Calculated properties

[r2SCAN meta-GGA] SrBOF3 (P21/c, No. 14), at 600 K: median speed of the phonons responsible for heat conduction along the hardest heat-flow direction = 1.8 km s⁻¹, median heat-carrier lifetime in the least thermally conductive direction = 1.1 ps
[r²SCAN+rVV10] CrTeSe4 (P2/m, No. 10), at 600 K: median speed of the phonons responsible for heat conduction along the hardest heat-flow direction = 0.98 km s⁻¹, median heat-carrier lifetime in the least thermally conductive direction = 22 ps